Simulation summary

crystal & symmetry & system & method & Seebeck coefficient at 300 K and a carrier concentration of 1e+18 cm⁻³ [μV/K] & Seebeck coefficient at 300 K and a carrier concentration of 1e+19 cm⁻³ [μV/K] & Seebeck coefficient at 300 K and a carrier concentration of 1e+20 cm⁻³ [μV/K] & Seebeck coefficient at 300 K and a carrier concentration of 1e+21 cm⁻³ [μV/K] \\
\hline
La2O2(O2) & C2/m & electrons & r2SCAN+SOC & -628 & -431 & -240 & -94 \\
Pd$_2$La$_2$O$_5$ & #84 & conduction electrons & HSE06+SOC & -556 & -359 & -179 & -85 \\